Within DFT-LDA, TlInN$_{2}$ (space group Cm) (strained +3% in shear between [001] and [010]) is found to have a computed energy gap of 0.00 eV.
Within GW (G₀W₀@LDA), C (space group Fd$\bar{3}$m) (at 12 GPa) is found to have a computed direct band gap of 7.454 eV. Measurements on C (diamond, Fd-3m) at ambient pressure find a smallest direct gap of 7.12 eV (onset of direct absorption, natural diamond, optical absorption).
NaCr$_{4}$VS$_{8}$ (space group Cm) was studied in r2SCAN meta-GGA, where its largest atom-resolved magnetic moment equals 2.72 μB, its spontaneous magnetization equals 0.00 T and its magnetic energy difference ΔE = E$_{other}$ − E$_{FM}$ (lowest-energy other order) equals -17.2 meV per magnetic atom.
K2CeAg2S4 (space group C2/m) was studied in r2SCAN+rVV10, where its calculated density equals 4.32 g/cm3, its formation energy ΔE$_{cp}$ relative to the most competing phases equals -16 meV per atom and its E$_{coh}$ per atom equals 4.06 eV/atom.
Na$_{2}$FeF$_{6}$ (space group P4$_{2}$/mnm) was studied in r2SCAN+U, where its V/N equals 13.2 Å3/atom.
Within DFT (PBE), antiperovskite Ni$_{3}$CdN (remark: doubtful: it includes the strain energy of another functional's geometry) is found to have a formation energy from the elements of -0.04 eV/atom.
Al$_{2}$PSb (space group P$\bar{4}$m2) (+1% [100] uniaxial strain) was studied in r2SCAN meta-GGA, where its computed energy gap equals 0.91 eV.
Within r2SCANh, TiO$_{2}$ (space group C2) is found to have a computed direct band gap of 4.29 eV, a calculated density of 3.45 g/cm3 and a formation energy ΔE$_{cp}$ relative to the most competing phases of 75 meV per atom. Experimentally, TiO2 (anatase, I41/amd) has a smallest direct gap of 3.5 eV. Experimentally, TiO2 (rutile, P42/mnm) has a density of 4.23 g/cm³ (natural mineral).